Computed values

Formula, Space group, System, Method, Remark, Formation energy [eV per atom]
ordered TlGaSTe0.5Se0.5, "Pm, monoclinic", -, DFT-LDA, -, -0.36
Bi24O41P2, "P222, orthorhombic", -, r2SCAN meta-GGA, -, -1.44
InTi5, "P4/mmm, tetragonal", -, r2SCAN meta-GGA, -, -0.06
ordered Rh5Si0.5Ge2.5, "Pm, monoclinic", -, r2SCAN meta-GGA, -, -0.52
LiNd5S8, I-4, -, r2SCAN meta-GGA, -, -2.29
Cu2LuMg, "Fm-3m, cubic", -, r2SCAN-L, doubtful: it includes the strain energy of another functional's geometry, -0.19
IrCa2TlO6, "C2/m, monoclinic", -, r2SCAN meta-GGA, -, -1.80
SnMgF6, "C2/m, monoclinic", -, SevenNet-0 (machine-learned potential), -, -2.87
MgSF, "C2/m, monoclinic", -, DFT (PBEsol), -, -2.10
Zn2MnHf, "Pmn21, orthorhombic", -, r2SCAN meta-GGA, -, -0.22
Lu2PN2, "I4/mmm, tetragonal", -, DFT (PBEsol), -, -0.76
In3Co2Ag4Au3, "P3m1, trigonal", -, r2SCAN meta-GGA, -, 0.13
Au4CuSn, Cmmm, -, optB86b-vdW, doubtful: it includes the strain energy of another functional's geometry, -0.02
Ru3O8, "Pmma, orthorhombic", -, r2SCAN meta-GGA, -, -0.87
BeZn2CdTe4, Pm, -, r2SCAN meta-GGA, -, -0.51
CsAlTe2, I-42d, -, r2SCAN+rVV10, -, -0.95
MoReVNbB4, "Cm, monoclinic", 1:1 superlattice, DFT (PBEsol), -, -0.65
SnZrMg, "P4/nmm, tetragonal", -, r2SCAN meta-GGA, -, -0.36
SrAu2InGa, I-4m2, -, r2SCAN meta-GGA, -, -0.59
HfCuCsTe2Se, "P21/m, monoclinic", -, r2SCAN+rVV10, -, -1.08
C17H16F2O2, "P-1, triclinic", -, r2SCAN+rVV10, -, -0.28
C10H13N3O7, "P21, monoclinic", -, r2SCAN+rVV10, -, -0.30
Mo4V2N7, "P63mc, hexagonal", -, r2SCAN meta-GGA, -, -0.73
ordered Sn0.25Si0.25Ge0.5, "P3m1, trigonal", -, rev-vdW-DF2, -, 0.10